## Ca2Co3NiB4 [C222]
DFT (r2SCAN) results
unit cell volume: 246.8 Å³
number of atoms in the cell: 20

## Fe3IrPt3Ni [P2/m]
MACE-MPA-0 (machine-learned potential) results
unit cell volume: 111.3 Å³
number of formula units Z: 1

## MgZnO2 [P3m1]
PET-MAD-S 1.6 (machine-learned potential) results
unit cell volume (4 atoms): 47.16 Å³

## barium aluminum tantalate [Fm-3m]
DFT-PBE results
volume of the unit cell: 517.9 Å³
number of atoms in the cell: 40
volume per atom: 12.95 Å³

## PdNiSrSi [R3m]
DFT (r2SCAN) results
cell volume (hexagonal axes): 238.2 Å³
number of atoms in the cell: 12
volume per atom: 19.85 Å³

## FeBiF6 [R-3]
r2SCAN+U results
unit cell volume (hexagonal axes, Z = 3): 364.1 Å³
volume per atom: 15.17 Å³

## WCu2S2Se2 [Fmm2]
PET-MAD-S 1.6+D3(BJ) (machine-learned potential) results
volume of the conventional unit cell: 622.2 Å³
number of formula units Z: 4

## Zr3Te2S [R32]
RPBE results
cell volume (hexagonal axes): 406.0 Å³
number of atoms in the cell: 18

## Al2InAg3Se6 [I212121]
DFT (r2SCAN) results
unit cell volume: 1234 Å³
number of formula units Z: 4

## C16H11F3N2O3 [P-1]
r2SCAN+rVV10 results
volume of the unit cell (Z = 2): 681.8 Å³

## GaAl3S2Te4 [P1]
DFT-PBEsol results
conventional cell volume: 282.8 Å³
number of formula units Z: 1
volume per atom: 28.28 Å³

## Zr3O [P6322]
DFT-PBE results
cell volume V (8 atoms): 144.3 Å³